Calculated properties

r2SCAN+rVV10 gives K3CrPu2Te6 (potassium chromium plutonium telluride) (C2/m) an effective density of valence states at 300 K of 5.7e+18 per cm³, a distance to the next valence band of its spin of 0.46 eV and a distance to the valence top of the other spin of 0.78 eV.
r2SCAN+U gives Rb2BiCo3F12 (rubidium bismuth cobalt fluoride) (C2/m) an effective density of valence states at 300 K of 5.5e+20 per cm³, a distance to the next valence band of its spin of 0.08 eV and a distance to the valence top of the other spin of 0.42 eV.
DFT (r2SCAN) gives Na2AgPdF6 (sodium silver palladium fluoride) (P1) an effective density of valence states at 300 K of 4e+19 per cm³, a distance to the next valence band of its spin of 1.09 eV and a distance to the valence top of the other spin of 0.62 eV.
r2SCAN+U predicts that BaFe4Ti2O11 (barium iron titanium oxide) (C2/c) has an effective density of valence states at 300 K of 1.9e+20 per cm³, a distance to the next valence band of its spin of 0.02 eV and a distance to the valence top of the other spin of 0.28 eV.